First-principles data

hexagonal ErPt$_{5}$ (space group P6/mmm) was studied in PBEsol+SOC, where its maximum spin magnetic moment on a single atom equals 2.368 μ_B and its largest absolute orbital contribution to an atom's magnetic moment equals 3.356 μ_B.
Within r2SCAN meta-GGA, cubic Sc$_{3}$HfPt$_{4}$PbBi$_{3}$ (space group P$\bar{4}$3m) is found to have a bulk modulus B of 114 GPa.
triclinic HgVO$_{3}$ (space group P$\bar{1}$) was studied in r2SCAN meta-GGA, where its bulk modulus B equals 37 GPa.
Within r²SCAN with spin–orbit coupling, hole transport in anhydrite III (CaSO$_{4}$) (space group P6$_{4}$22) is found to have a thermopower at 900 K for a doping level of 1e+18 cm⁻³ of 810 uV/K, a thermopower at 900 K for a doping level of 1e+19 cm⁻³ of 612 uV/K, a thermopower at 900 K for a doping level of 1e+20 cm⁻³ of 414 uV/K and a thermopower at 900 K for a doping level of 1e+21 cm⁻³ of 219 uV/K.
a platinum(110)/germanium(110) junction, coincidence cell 2 was studied in r²SCAN+rVV10 (remark: this method failed a lab check: work of separation), where its separation work equals 3.65 J m⁻².
Within r2SCAN meta-GGA, orthorhombic Au$_{14}$GeSb (space group Amm2) is found to have an Au 5d partial density of states at the Fermi level per eV per Au atom of 0.072, a Ge 4s partial density of states at the Fermi level per eV per Ge atom of 0.064, a Ge 4p partial density of states at the Fermi level per eV per Ge atom of 0.35, a Sb 5s partial density of states at the Fermi level per eV per Sb atom of 0.044 and a Sb 5p partial density of states at the Fermi level per eV per Sb atom of 0.40.
Within HSE06 hybrid DFT, a vacancy of Si next to a vacancy of Si in 4H-SiC (space group P63mc) (remark: v_Si–v_Si(-2) can rearrange into a lower defect; v_Si–v_Si(-3) can rearrange into a lower defect; the host may rearrange around v_Si–v_Si(-3)) is found to have a trap level E$_{t}$ − E$_{v}$ (−2/−3) of 2.60 eV and a trap depth E$_{c}$ − E$_{t}$ (−2/−3) of 0.54 eV.
Within r²SCAN+rVV10, monoclinic ThPo$_{2}$Cl$_{2}$ (space group C2/m) is found to have an imaginary part of the interband dielectric function at 3 eV of 4.5 and an imaginary part of the interband dielectric function at 5 eV of 4.2.